Computed values

formula, space group, system, functional, remark, result
Ba2FePbC6, P4/mmm, -, DFT-PBEsol, -, density of states within about 0.2 eV of the Fermi level 0.825 states/eV per atom; spin polarisation near the Fermi level 17.72 %; largest spin moment on one atom 1.379 μB
HfTi4N5, Immm, +0.5% uniaxial strain along [010], rev-vdW-DF2, -, density of states within about 0.2 eV of the Fermi level 0.417 states/eV per atom
trigonal WReS3Te, P3m1, +2.25% [0001]/[1-100] shear strain, optB88-vdW, -, density of states within about 0.2 eV of the Fermi level 0.403 states/eV per atom; energy relative to the unstrained cell 0.347 meV/atom; shear stress 0.247 GPa
Re2Al, I4/mmm, -, DFT-PBEsol, -, "density of states within about 0.2 eV of the Fermi level 0.454 states/eV per atom; Drude plasma energy (mean over directions) 4.876 eV; Drude plasma energy (in the basal plane) 5.108 eV; Drude plasma energy (along c) 4.375 eV; resistivity times mean free path, ρλ (mean over directions) 11.84 10⁻¹⁶ Ω m²; resistivity times mean free path, ρλ (in the basal plane) 11.14 10⁻¹⁶ Ω m²"
tetragonal Y2La2O, P4/mmm, lattice fixed to that of Y2Sc2O, AM05, -, density of states within about 0.2 eV of the Fermi level 0.926 states/eV per atom
Zr6CoSe2, P-62m, -, DFT-PBEsol, "doubtful: the k-mesh, or the interpolation on it, may be too coarse", density of states within about 0.2 eV of the Fermi level 0.628 states/eV per atom
orthorhombic Sc5Sb4Se, Immm, "(100) surface plane, slab thickness = 8.1 Å", SOGGA, -, density of states within about 0.2 eV of the Fermi level 0.469 states/eV per atom
orthorhombic V3B4, Immm, -, DFT-r2SCAN, -, density of states within about 0.2 eV of the Fermi level 0.385 states/eV per atom